{"compound": "Ba3Ge2H2O6", "space_group": "R-3m", "method": "r2SCAN+rVV10", "total magnetization [μB per formula unit]": 0.00}
{"compound": "U2Sb2BiAs", "space_group": "P-4m2", "method": "GGA-PBEsol", "remark": "another spin order may be lower", "total magnetization [μB per formula unit]": 3.42}
{"compound": "RbCrTe2", "space_group": "R-3m", "method": "r2SCAN+rVV10", "remark": "the magnetic order is undecided", "total magnetization [μB per formula unit]": 3.0}
{"compound": "TbNi2B5C", "space_group": "Amm2", "method": "GGA-PBEsol", "remark": "4f moments left out", "total magnetization [μB per formula unit]": 0.00}
{"compound": "TaVRu2", "space_group": "Fm-3m", "method": "GGA-PBE", "total magnetization [μB per formula unit]": 0.00}
{"compound": "Sr2Rh5B4", "space_group": "Fmmm", "method": "r²SCAN", "total magnetization [μB per formula unit]": 0.00}
{"compound": "Fe3CoSn8", "space_group": "P422", "method": "BEEF-vdW", "remark": "another spin order may be lower", "total magnetization [μB per formula unit]": 0.50}
{"compound": "Cs2SrBr2Cl2", "space_group": "I212121", "method": "r2SCAN+rVV10", "total magnetization [μB per formula unit]": 0.00}